When orthorhombic HfO4Zr in Cmmm, orthorhombic is calculated with MACE-MPA-0 (machine-learned potential), the unit-cell volume is 156.5 Å³ and the number of atoms in the cell is 12.
When chalcopyrite As2GeMg is calculated with PET-OMAD-S (machine-learned potential), the unit-cell volume is 394.3 Å³, the number of atoms in the cell is 16 and the volume per atom is 24.64 Å³.
We ran r2SCAN on orthorhombic O7Si2SrTi in Cmcm, orthorhombic and found that its unit-cell volume is 548.2 Å³ and its number of atoms in the cell is 44.
When tetragonal CoFeNi2 in P4mm, tetragonal is calculated with PBEsol, the unit-cell volume (4 atoms) is 42.30 Å³ and the volume per atom is 10.57 Å³.
When hexagonal B21W5 in P63/m, hexagonal is calculated with PBE0, the unit-cell volume (Z = 2) is 438.4 Å³ and the volume per atom is 8.430 Å³.
When MgAg2ZnIn in P3m1 is calculated with r2SCAN, the unit-cell volume is 98.05 Å³ and the number of atoms in the cell is 5.
When tetragonal O4TaY in I-4m2, tetragonal is calculated with SevenNet-0 (machine-learned potential), the unit-cell volume is 181.8 Å³ and the number of atoms in the cell is 12.
When orthorhombic BaHf2O6Sn in Amm2, orthorhombic is calculated with PBE, the unit-cell volume is 296.9 Å³ and the number of formula units Z is 2.
We ran r2SCAN on hexagonal PtSi3Th2 in P6/mmm, hexagonal and found that its unit-cell volume is 251.5 Å³ and its number of atoms in the cell is 12.
We ran PBE+U on monoclinic Na7Ni2O6Rb in C2/m, monoclinic and found that its unit-cell volume (32 atoms) is 516.8 Å³ and its volume per atom is 16.15 Å³.
When monoclinic AgO8W3 in C2/m, monoclinic is calculated with PBEsol, the unit-cell volume is 624.9 Å³, the number of atoms in the cell is 24 and the volume per atom is 26.04 Å³.
When orthorhombic InRhSb2 in Cmce, orthorhombic is calculated with r²SCAN+rVV10, the unit-cell volume (32 atoms) is 723.2 Å³ and the volume per atom is 22.60 Å³.